Simulation summary

When LaMg16Al12 in R3m is calculated with r2SCAN meta-GGA, the unit cell volume (hexagonal axes, 87 atoms) is 1761 Å³ and the volume per atom is 20.24 Å³.
We ran r2SCAN+rVV10 on tetragonal Rb₂MgBr₄ in I4/mmm, No. 139 and found that its unit-cell volume (14 atoms) is 467.5 Å³ and its volume per atom is 33.39 Å³.
We ran GFN1-xTB (tight binding) on Mo4S7Se in P3m1 (remark: doubtful: it relaxed to a cell whose proportions differ from the given one's by over 8%) and found that its conventional cell volume (12 atoms) is 218.4 Å³ and its volume per atom is 18.20 Å³.
We ran r2SCAN+rVV10 on monoclinic NaTlO in Cm, No. 8 and found that its unit cell volume is 453.1 Å³ and its number of formula units Z is 8.
When tetragonal AuZn₄ in I4/mmm, No. 139 is calculated with DFT (PBEsol), the unit cell volume (Z = 2) is 147.7 Å³ and the volume per atom is 14.77 Å³.
We ran DFT (PBEsol) on BeCu2GeSe4 in I-42m and found that its conventional cell volume (16 atoms) is 319.2 Å³.
We ran r2SCAN meta-GGA on cubic Sr2Si in Fm-3m and found that its unit-cell volume (12 atoms) is 444.0 Å³.
When monoclinic ZrSn₃S₈ in Cm, No. 8 is calculated with rev-vdW-DF2, the cell volume V (24 atoms) is 551.8 Å³.
We ran r2SCAN meta-GGA on hexagonal BaGaGe in P6₃/mmc, No. 194 and found that its conventional cell volume is 334.4 Å³ and its number of formula units Z is 4.
When Ta3NbV in C2/m is calculated with DFT (PBEsol), the volume of the unit cell is 334.8 Å³, the number of formula units Z is 4 and the volume per atom is 16.74 Å³.
When monoclinic HgGa₂Se₃ in P2₁/m, No. 11 is calculated with r2SCAN+D4, the unit cell volume is 363.6 Å³ and the number of atoms in the cell is 12.
When trigonal SnGe₃ in P3m1, No. 156 is calculated with GFN1-xTB (tight binding), the unit cell volume (4 atoms) is 104.6 Å³ and the volume per atom is 26.14 Å³.
When orthorhombic InScAl₂Sb₄ in Pmm2, No. 25 is calculated with PET-OMAD-S (machine-learned potential), the cell volume V (8 atoms) is 254.6 Å³.
When Ge4Si3C in P3m1 is calculated with PET-OMAD-S (machine-learned potential), the unit cell volume is 150.7 Å³ and the number of atoms in the cell is 8.
When La3RhO6 in R-3 is calculated with HSE06 hybrid DFT, the unit cell volume (hexagonal axes) is 925.8 Å³ and the number of atoms in the cell is 60.
When monoclinic TaNb₃Si₃Ge in Pm, No. 6 is calculated with PET-MAD-S 1.6 (machine-learned potential) (remark: doubtful: it relaxed to a cell whose proportions differ from the given one's by over 8%), the unit cell volume is 130.8 Å³ and the number of atoms in the cell is 8.
When orthorhombic SrLaAgTe₃ in Pnma, No. 62 is calculated with r2SCAN+rVV10, the conventional cell volume (24 atoms) is 785.8 Å³.
We ran r2SCAN+D3(BJ)-ATM on YTiBr2Cl4 in P1 and found that its unit-cell volume (Z = 1) is 230.8 Å³.
When monoclinic La₂MgSnO₆ in P2₁/c, No. 14 is calculated with r2SCAN+rVV10, the conventional cell volume is 257.0 Å³ and the number of formula units Z is 2.
We ran MN15 on monoclinic Au₃PSSe₃ in Cm, No. 8 and found that its unit-cell volume is 370.5 Å³, its number of formula units Z is 2 and its volume per atom is 23.16 Å³.
When Ba5Al2Sb6 in Pbam is calculated with r2SCAN+rVV10, the volume of the unit cell (26 atoms) is 955.8 Å³.
We ran r2SCAN meta-GGA on rhombohedral Pb₂CdTeO₆ in R3̄, No. 148 and found that its cell volume V (hexagonal axes, Z = 3) is 423.6 Å³.
We ran Stillinger-Weber (force field) on zinc-blende CdS and found that its unit cell volume (8 atoms) is 198.7 Å³.
We ran r2SCAN+D3(BJ) on orthorhombic AuCoCl₃ in Cmc2₁, No. 36 and found that its unit cell volume (20 atoms) is 455.2 Å³.